Simulation summary

| Compound | Symmetry | Functional | Result |
|---|---|---|---|
| tetragonal perovskite PbTiO3 | - | PBE | cell volume (Z = 1) 70.26 Å³ |
| trigonal Mn2ReO6 | P-31m | r2SCAN | conventional cell volume (9 atoms) 89.01 Å³; volume per atom 9.890 Å³ |
| In5N2PSbAs | Cm | PBEsol | volume of the conventional unit cell (Z = 2) 451.0 Å³ |
| tetragonal Pr2O2Te | I4/mmm | PBE | unit cell volume (Z = 2) 221.7 Å³ |
| MgAl2O4 | Cmcm | OFR2 | unit-cell volume 238.7 Å³; number of formula units Z 4 |
| trigonal Ti3Ta3Al2C4 | P-3m1 | r2SCAN+SOC | unit cell volume (Z = 1) 155.3 Å³ |
| hexagonal CaY3 | P63/mmc | SevenNet-l3i5 (machine-learned potential) | unit cell volume (8 atoms) 275.5 Å³; volume per atom 34.44 Å³ |
| tetragonal Ba4Bi2O | I4mm | HSE06 | unit cell volume (Z = 2) 527.9 Å³ |
| MoVN2 | P4/mmm | PET-OMAD-S (machine-learned potential) | unit cell volume (Z = 1) 36.97 Å³ |
| tetragonal TaIrCo2 | P4/mmm | r2SCAN | volume of the conventional unit cell 51.50 Å³; number of atoms in the cell 4; volume per atom 12.87 Å³ |
| hexagonal BaCdOS | P63mc | SevenNet-0 (machine-learned potential) | unit cell volume 199.3 Å³; number of formula units Z 2 |
| orthorhombic Se10O19 | Pmc21 | r2SCAN+rVV10 | unit cell volume (58 atoms) 861.9 Å³; volume per atom 14.86 Å³ |
| rhombohedral CuZnP | R3m | r2SCAN | unit cell volume (hexagonal axes, 9 atoms) 144.5 Å³ |
| tetragonal Bi2Ge2O7 | I-42d | r2SCAN | unit cell volume 530.2 Å³; number of formula units Z 4 |
| orthorhombic CoNiGe2 | Pmn21 | PBE | unit cell volume 107.8 Å³; number of atoms in the cell 8 |
| monoclinic CaSmCuCoO6 | Cm | r2SCAN | unit cell volume (20 atoms) 211.6 Å³ |
| orthorhombic K2TlI3 | Immm | PET-MAD-S 1.6 (machine-learned potential) | conventional cell volume (Z = 2) 531.6 Å³ |
| trigonal AlB2N3 | P3m1 | optPBE-vdW | cell volume V (6 atoms) 45.31 Å³ |
| α-quartz SiO2 | P3221 | rev-vdW-DF2 | cell volume V 111.2 Å³; number of formula units Z 3 |
| rhombohedral FrTaF6 | R-3 | r2SCAN | unit cell volume (hexagonal axes) 457.9 Å³; number of atoms in the cell 24 |
| matlockite-type BaFI | P4/nmm | PBEsol | volume of the unit cell 167.6 Å³; number of formula units Z 2; volume per atom 27.94 Å³ |
| tetragonal Li2MgSnSe4 | I-4 | LDA | volume of the unit cell (16 atoms) 391.2 Å³; volume per atom 24.45 Å³ |
| hexagonal LiCaP | P-62m | PET-OMat-S (machine-learned potential) | unit cell volume 175.2 Å³; number of atoms in the cell 9 |
| GeSiO4 | P21 | PBEsol | conventional cell volume (12 atoms) 177.2 Å³; volume per atom 14.77 Å³ |
| tetragonal BaCu2S2 | I4/mmm | r2SCAN | cell volume 191.1 Å³; number of atoms in the cell 10; volume per atom 19.11 Å³ |
| Zn2SnGeP4 | I-4 | PET-OMat-S (machine-learned potential) | unit cell volume 349.4 Å³; number of formula units Z 2 |
| hexagonal W6ZnSiSe6 | P-6 | GFN1-xTB (tight binding) | volume of the conventional unit cell 278.7 Å³; number of atoms in the cell 14 |
| tetragonal MnPt2Ni9 | P4/mmm | PET-OMat-S (machine-learned potential) | unit cell volume 142.1 Å³; number of atoms in the cell 12 |
| InGaPAs | R3m | PET-OMat-S (machine-learned potential) | unit-cell volume (hexagonal axes, 12 atoms) 301.5 Å³; volume per atom 25.13 Å³ |
| monoclinic Cd3GeO4 | Cm | rev-vdW-DF2 | cell volume 223.7 Å³; number of formula units Z 2; volume per atom 13.98 Å³ |
| Cs6OCl4 | R-3c | MACE-MPA-0 (machine-learned potential) | conventional cell volume (hexagonal axes) 2692 Å³; number of formula units Z 6 |
| orthorhombic ScIrGa2 | Cmcm | PET-OMat-S (machine-learned potential) | cell volume (Z = 4) 273.5 Å³; volume per atom 17.09 Å³ |